{"formula": "Rh3Ge7", "sg": "Im-3m", "xc": "r2SCAN meta-GGA", "H adsorption energy (r2SCAN) [eV]": -0.139, "CO adsorption energy using the regularized-restored SCAN (r²SCAN) functional [eV]": -1.33, "atomic hydrogen adsorption energy minus CO adsorption energy from the r²SCAN meta-GGA [eV]": 1.19}
{"formula": "Ac2Ta2O7Cl2", "sg": "C2/m", "xc": "r2SCAN meta-GGA", "conduction-band effective mass [m_e]": 3.10}